Simulation summary

Task: estimate the r2SCAN result for Ir3Co3Mo2 [P-6m2, no. 187].
Answer: m(Co) 1.51 μ_B and m(Ir) 0.03 μ_B

Q: What does r2SCAN give for MnCrTi [Imma, no. 74]?
A: The m(Ti) is -0.39 μ_B, the m(Cr) is -0.69 μ_B and the m(Mn) is 2.13 μ_B.

Q: What does r2SCAN give for ZnRh2V [Fm-3m, no. 225]?
A: The m(Rh) is 0.11 μ_B.

Task: estimate the r2SCAN result for Li3Ce3PuS8 [R-3m].
Answer: m(Ce) 0.85 μ_B and m(Pu) 4.34 μ_B

Task: estimate the r2SCAN result for CrGaPt2O8 [Cmmm, no. 65].
Answer: m(Pt) -0.11 μ_B and m(Cr) 1.67 μ_B

Task: estimate the r2SCAN+U result for USrRbBr6 [P-31c, no. 163].
Answer: m(U) 2.79 μ_B

Task: estimate the r2SCAN result for EuBF4Cl [Pmn21, no. 31].
Answer: m(Eu) 6.81 μ_B

Q: What does r2SCAN give for RhNiCo6 [P-6m2, no. 187]?
A: The m(Ni) is 0.76 μ_B and the m(Rh) is 0.72 μ_B.

Task: estimate the r2SCAN result for Na2CrZrSe4 [P2/m].
Answer: m(Cr) 3.41 μ_B and m(Zr) 0.24 μ_B

Q: What does r2SCAN give for Zn2Na3O4 [Pnnm, no. 58]?
A: The m(Zn) is 0.04 μ_B.

Task: estimate the r2SCAN result for Sn2Mn3S2 [R-3m, no. 166].
Answer: m(Mn) 3.42 μ_B and m(S) -0.06 μ_B

Task: estimate the r2SCAN+rVV10 result for Sr3Ca4Bi4 [Immm].
Answer: m(Ca) 0.11 μ_B

Q: What does r2SCAN give for KCuCrSe2S [P21/m]?
A: The m(Cu) is -0.12 μ_B, the m(Cr) is 2.72 μ_B and the m(S) is -0.12 μ_B.

Task: estimate the r2SCAN result for NbZnMg30O32 [P4/mmm, no. 123].
Answer: m(Nb) 1.43 μ_B

Task: estimate the r2SCAN+rVV10 result for Sc2LiRb3Cl9 [P-3m1, no. 164].
Answer: m(Sc) 0.33 μ_B

Task: estimate the r2SCAN+U+rVV10 result for AuCu2Cl6 [C2/c, no. 15].
Answer: m(Cu) 0.32 μ_B